DFT results

Within r2SCAN, cubic GaRhFe2 (F-43m) is found to have an energy above hull of 73 meV/atom, a cohesive energy of 4.69 eV/atom, a states at Fermi level of 0.76 per eV per atom, an unenhanced Sommerfeld coefficient of 7.12 mJ/(mol K²) and a density of 9.25 g/cm³. Within PBEsol+DMFT, monoclinic ordered Zr0.5Ti0.5Se2 (P2/m) ((001)-plane biaxial strain: -3%) is found to have an electronic heat capacity coefficient γ of 0.930 mJ/(mol K²). Mn2FeNbO6 (R3) was studied in a learned potential, quasi-harmonic to first order, at constant pressure, without any electrons' part, on a structure that the potential relaxed and DFT didn't, where its heat capacity at constant pressure at 300 K by a learned potential equals 198 J/(mol K). Within r2SCAN, tetragonal Nb2La2O5Se2 (I4/mmm) is found to have an energy above hull of 94 meV/atom, a cohesive energy of 6.43 eV/atom, a states at Fermi level of 0.19 per eV per atom, an unenhanced Sommerfeld coefficient of 5.0 mJ/(mol K²) and a density of 5.89 g/cm³. Within r2SCAN, V3PtN (Pmmm) is found to have an energy above hull of 83 meV/atom, a cohesive energy of 5.74 eV/atom, a states at Fermi level of 0.49 per eV per atom, an unenhanced Sommerfeld coefficient of 5.80 mJ/(mol K²), a density of 9.95 g/cm³ and a formation energy with spin-orbit coupling of -0.847 eV/atom. tetragonal ordered Y3In0.75Al0.25 (P4/mmm) was studied in r2SCAN, where its energy above hull equals 43 meV/atom, its cohesive energy equals 4.07 eV/atom, its states at Fermi level equals 0.72 per eV per atom, its unenhanced Sommerfeld coefficient equals 6.80 mJ/(mol K²) and its density equals 5.21 g/cm³. Within r2SCAN, La2GaGe (Amm2) is found to have an energy above hull of 25 meV/atom, a cohesive energy of 4.51 eV/atom, a states at Fermi level of 0.46 per eV per atom, an unenhanced Sommerfeld coefficient of 4.28 mJ/(mol K²) and a density of 6.32 g/cm³. Within r2SCAN, cubic SnCo4S8 (F-43m) is found to have a vibrational entropy (50 K) of 17 J/(mol K), a vibrational entropy (100 K) of 69 J/(mol K), a vibrational entropy (200 K) of 196 J/(mol K), a vibrational entropy (298 K) of 302 J/(mol K), a vibrational entropy (600 K) of 511 J/(mol K) and a vibrational entropy (1000 K) of 672 J/(mol K). A (0 0 1)-oriented surface of monoclinic Ni4Pt5 (C2/m) (15.1 Å thin film) was studied in PBEsol+DMFT, where its electronic heat capacity coefficient γ equals 64.224 mJ/(mol K²). monoclinic RuFeSr2O6 (C2/m) was studied in r2SCAN+U, where its isochoric heat capacity (50 K) equals 35 J/(mol K), its isochoric heat capacity (100 K) equals 94 J/(mol K), its isochoric heat capacity (200 K) equals 168 J/(mol K), its isochoric heat capacity (298 K) equals 202 J/(mol K), its isochoric heat capacity (600 K) equals 235 J/(mol K) and its isochoric heat capacity (1000 K) equals 244 J/(mol K). Within PBEsol+DMFT, tetragonal Ni2TaGe3 (P4/mmm) is found to have an electronic heat capacity coefficient γ of 9.102 mJ/(mol K²). hexagonal SnHf4SiC2 (P-6m2) was studied in r2SCAN, where its energy above hull equals 87 meV/atom, its cohesive energy equals 6.91 eV/atom, its states at Fermi level equals 0.28 per eV per atom, its unenhanced Sommerfeld coefficient equals 5.28 mJ/(mol K²), its density equals 11.21 g/cm³ and its formation energy with spin-orbit coupling equals -0.840 eV/atom. Within PBEsol, anatase TiO2 (I41/amd) is found to have a mean linear thermal expansion coefficient at 300 K of 4.707 10⁻⁶/K, a mean Grüneisen parameter at 300 K of 0.930, a heat capacity at constant pressure at 300 K of 56.19 J/(mol K) and an entropy at 298.15 K of 51.72 J/(mol K). In the lab, TiO2 (I41/amd) shows a linear thermal expansion coefficient of 10.2 10⁻⁶/K (anatase, polycrystal), a heat capacity of 55.52 J/(mol K) (anatase, 298 K) and a standard entropy of 49.92 J/(mol K) (anatase, 298 K). In the lab, TiO2 (rutile, P42/mnm) shows a Grüneisen parameter of 1.721 (298 K, thermal, from Hill average bulk modulus, ultrasonic pulse). ScP2Se6 (R3) was studied in r2SCAN+rVV10, where its energy above hull equals 45 meV/atom, its cohesive energy equals 3.61 eV/atom, its states at Fermi level equals 0.64 per eV per atom, its unenhanced Sommerfeld coefficient equals 13.59 mJ/(mol K²) and its density equals 4.14 g/cm³. Within PET-MAD, harmonic, at constant volume, on a structure that the potential relaxed and DFT didn't, LuGaO (P4/nmm) is found to have a harmonic heat capacity at 298 K by a learned potential of 65.7 J/(mol K). Ti3Fe2Be (P4/mmm) was studied in r2SCAN, where its energy above hull equals 6 meV/atom, its cohesive energy equals 4.74 eV/atom, its states at Fermi level equals 0.15 per eV per atom, its unenhanced Sommerfeld coefficient equals 2.04 mJ/(mol K²) and its density equals 5.79 g/cm³. Within r2SCAN, monoclinic Sc3S4 (C2/m) is found to have an energy above hull of 45 meV/atom, a cohesive energy of 5.59 eV/atom, a states at Fermi level of 0.38 per eV per atom, an unenhanced Sommerfeld coefficient of 6.30 mJ/(mol K²) and a density of 3.04 g/cm³. Within r2SCAN+rVV10, orthorhombic InYbCsSe3 (Cmcm) is found to have an energy above hull of 55 meV/atom, a cohesive energy of 3.78 eV/atom, a states at Fermi level of 0.54 per eV per atom, an unenhanced Sommerfeld coefficient of 7.62 mJ/(mol K²), a density of 5.66 g/cm³ and a formation energy with spin-orbit coupling of -1.477 eV/atom. Within PBEsol, rock salt TiN is found to have a mean linear thermal expansion coefficient at 300 K of 6.754 10⁻⁶/K, a mean Grüneisen parameter at 300 K of 1.845, a heat capacity at constant pressure at 300 K of 37.42 J/(mol K) and an entropy at 298.15 K of 29.98 J/(mol K). When it is measured, the linear thermal expansion coefficient is 9.35 10⁻⁶/K (298 to 1373 K), the heat capacity is 37.07 J/(mol K) (rock-salt, 298 K) and the standard entropy is 30.24 J/(mol K) (osbornite, 298 K). trigonal Cu3Ag2Co (P-3m1) was studied in PBEsol+DMFT, where its electronic heat capacity coefficient γ equals 55.050 mJ/(mol K²). AgSc(CO3)2 (C2/c) was studied in r2SCAN, where its vibrational entropy (50 K) equals 22 J/(mol K), its vibrational entropy (100 K) equals 63 J/(mol K), its vibrational entropy (200 K) equals 137 J/(mol K), its vibrational entropy (298 K) equals 195 J/(mol K), its vibrational entropy (600 K) equals 324 J/(mol K) and its vibrational entropy (1000 K) equals 436 J/(mol K). cubic Al2Pd (Fm-3m) was studied in PET-OMAD-S (machine-learned potential), where its mean linear thermal expansion coefficient at 300 K equals 6.303 10⁻⁶/K, its mean Grüneisen parameter at 300 K equals 1.040, its heat capacity at constant pressure at 300 K equals 68.55 J/(mol K) and its entropy at 298.15 K equals 83.19 J/(mol K). Within PBEsol+DMFT, tetragonal MoB (I41/amd) (under uniaxial strain of +1% in the [001] direction) is found to have an electronic heat capacity coefficient γ of 1.614 mJ/(mol K²). Experimentally, unstrained MoB (phase not stated) has a Sommerfeld coefficient of 2.32 mJ/(mol K²). Within r2SCAN, AgIn2 with Bi on 8 of 16 In sites (remark: it fails the test of stability) is found to have a volume change on forming from the elements of -7.53 %, a heat of formation of 0.0516 eV/atom and an energy above competing phases of 0.089 eV/atom.